Crystal; Symmetry; System; Method; Remark; Result
Nb3V8W; P3m1; -; r2SCAN meta-GGA; -; compression modulus 208 GPa
Rb2Te3; Pnma; H_i; r²SCAN+rVV10 with HSE06 band edges; -; "number of unpaired electrons (q = +1) 0.00; number of unpaired electrons (q = 0) 1; number of unpaired electrons (q = -1) 0.00"
NaFeCrF6; P321; -; r²SCAN+U; -; calculated Eg^dir 2.42 eV
Y2ScP2; P4/mbm; -; r2SCAN meta-GGA; -; ⟨ε2^inter⟩ (800–2500 nm) 11
COS; R3m; biaxial ε∥ = -1%, (10-10) plane; rVV10; -; V/N 19.9 Å^3/atom
RbSbTe2; R-3m; -; r2SCAN meta-GGA; -; formation energy from the elements -0.61 eV/atom
CaNiZnSi2; I-4m2; (001) surface, ending in half a plane of Ca over Si; r2SCAN meta-GGA; -; "average surface formation energy 1.55 J/m²; mean tensile surface stress averaged over in-plane directions 0.6 N/m"
Sn4S2SeTe; R3m; -; PET-OMat-S (machine-learned potential); -; "second-order elastic constant C44 8.78 GPa; isotropic Poisson ratio (VRH) 0.374; polycrystalline longitudinal elastic wave velocity vl 2.815 km/s; speed of sound (shear waves, polycrystal) 1.265 km/s; Debye temperature (elastic) 140.3 K"
Ca3ZnIn2; Cmmm; -; r2SCAN meta-GGA; -; "hyperbolic bandwidth 0.00 eV; ⟨ε2^inter⟩ (800–2500 nm) 12"
Cu2InMnSe4; I-42m; Ti_Mn, 1 in every 4 substituted; DFT-LDA; doubtful: it includes the strain energy of another functional's geometry; substitutional energy -2.12 eV
Rb2YbMgBi2; P-4m2; -; r²SCAN+rVV10; -; "distance to the convex hull 0.0 meV atom⁻¹; cohesion energy 2.53 eV/atom; density 5.72 g/cm^3; heat of formation with spin-orbit effects included -0.699 eV/atom"
(0 1 0)-oriented TiV2WN2 surface; Imm2; film thickness 6.3 Å; r2SCAN meta-GGA; -; DOS within ~0.2 eV of EF 0.771 states/eV per atom
K2MgH4(001) (I4/mmm)/CaHI(001) (P4/nmm) interface; -; -; r²SCAN+rVV10; -; "interfacial work of separation 0.18 J/m²; minimum atom–atom distance between film and substrate 3.84 Å; interface dipole -0.03 eV"
K3AuS13; P2/c; -; r²SCAN+rVV10; -; "average partial charge on potassium by Bader partitioning 0.83 e; average partial charge on gold by Bader partitioning 0.36 e; average partial charge on sulfur by Bader partitioning -0.22 e"
Sr2FeNpO6; P21/c; -; r²SCAN+U; -; "me* (DOS) 5.1 m_0; conduction-band effective DOS at 300 K 2.9e+20 cm^-3; gap to the next-higher conduction band in the same spin channel 0.00 eV; opposite-spin CB edge relative to the overall CB minimum 0.09 eV; hole effective mass mh* 3.4 m_0; density of states effective mass of holes 4.9 m_0"
Ba2PbTeO6; C2/m; -; r2SCAN meta-GGA; -; calculated band gap Eg 2.38 eV
Rb4RuO4; I4/m; -; r²SCAN shifted to the HSE06 gap; -; "ordinary-ray index of refraction at a wavelength of 589 nm 2.13; RI at 589 nm (along c) 1.82"
BaHgSe2; Cmc21; -; derived from HSE06, and from the study of doping limits (r²SCAN, against HSE06's band edges); -; separation of the n-type and p-type Fermi-level pinning energies 1.72 eV
SrZrV2O8; C2/m; -; r2SCAN meta-GGA; -; "frequency ω of the strongest infrared-active mode 698 1/cm; absolute infrared intensity of the most intense band 3803 km/mol; IR intensity summed over all modes 13969 km/mol; highest polar longitudinal optical phonon frequency 995 1/cm"
triple perovskite Ba3CoNb2O9; -; -; r²SCAN+U; -; me* 0.88 m_0
Cu2TiSe2Te; Imm2; biaxial ε∥ = -1.5%, (001) plane; r²SCANh; -; calculated minimum vertical band gap 1.274 eV
TiTaNbPd; F-43m; -; r2SCAN meta-GGA; -; "ε2^inter(0.5 eV) 91; ε2^inter(0.75 eV) 91; ε2^inter(1 eV) 81; ε2^inter(1.25 eV) 59; ε2^inter(1.5 eV) 47; ε2^inter(2 eV) 40"
BaCaZnBi2; Cmc21; -; r²SCAN+rVV10; -; "phonon contribution to the Helmholtz free energy (T = 50 K) 17 meV atom⁻¹; phonon contribution to the Helmholtz free energy (T = 100 K) 9 meV atom⁻¹; phonon contribution to the Helmholtz free energy (T = 200 K) -22 meV atom⁻¹; phonon contribution to the Helmholtz free energy (T = 298 K) -65 meV atom⁻¹; phonon contribution to the Helmholtz free energy (T = 600 K) -240 meV atom⁻¹; phonon contribution to the Helmholtz free energy (T = 1000 K) -532 meV atom⁻¹"
LaYZn2Ge2; P63/mmc; -; r2SCAN meta-GGA; -; "ε2^inter(3 eV) 15; ε2^inter(5 eV) 9.8"
Mg8RhSn2; Immm; -; r2SCAN meta-GGA; -; "average partial charge on magnesium by Bader partitioning 1.44 e; average partial charge on rhodium by Bader partitioning -5.50 e; average partial charge on tin by Bader partitioning -3.00 e"
Cu2C3S3; P-1; at a temperature of 300 K; r2SCAN meta-GGA; -; "median vg of heat-carrying phonons along the κ_max direction 2.3 km/s; τ_median of heat carriers along the axis of largest κ 1.4 ps"
ZrCuAs2; I4/mmm; -; r2SCAN meta-GGA; -; "4d-projected electron count per Zr site in the occupied bands 3.1; EF-referenced center of mass of the occupied Zr 4d partial DOS -3.45 eV; 3d-projected electron count per Cu site in the occupied bands 9.7; EF-referenced center of mass of the occupied Cu 3d partial DOS -3.86 eV; 4s-projected electron count per As site in the occupied bands 1.6; EF-referenced center of mass of the occupied As 4s partial DOS -12.08 eV"
Pd9Al2Sb; P4/mmm; -; r2SCAN meta-GGA; -; "CIE L* 83; a* coordinate in CIELAB color space 0.00; b* value -1; CIELAB chroma C* 1"
Pr(0001) (P63/mmc)/CaZnF4(112) (I41/a) interface; -; -; r²SCAN+rVV10; -; "minimum atom–atom distance between film and substrate 2.48 Å; interface dipole 0.31 eV"
LiPN2; P43212; -; HSE06 hybrid DFT; -; calculated band gap Eg 5.84 eV
K3YSb2Te6; C2/m; -; r²SCAN+rVV10; -; "distance to the convex hull 2 meV atom⁻¹; cohesion energy 3.27 eV/atom; density 4.79 g/cm^3; heat of formation with spin-orbit effects included -0.951 eV/atom"
Ni2PdSe4; Fd-3m; -; r2SCAN meta-GGA; -; "ε2^inter(3 eV) 11; ε2^inter(5 eV) 3.9"